formula  symmetry  functional  result
Cu11Zn3GeS15  Cm  r2SCAN, for the best-conducting or the mean polarisation  lowest plasmon energy for the electric field along the most conductive direction or averaged over directions 2.05 eV
TlMgAlCl6  P312  HSE  computed electronic band gap 5.40 eV
Ti2MnCo  P4/mmm  r²SCAN  V_zz(Ti) 0.66 ×10²¹ V/m²; quadrupole asymmetry parameter for titanium 0.05; absolute value of eQV_zz/h at the titanium nucleus 3.97 MHz; frequency of the uppermost Ti NQR line 0.849 MHz; V_zz(Mn) 1.97 ×10²¹ V/m²; quadrupole asymmetry parameter for manganese 0.01
Ti3Ir2Si3  Cmcm  r²SCAN  reflectivity at 450 nm 49 %; reflectivity at 550 nm 53 %; reflectivity at 633 nm 54 %; reflectivity at 650 nm 54 %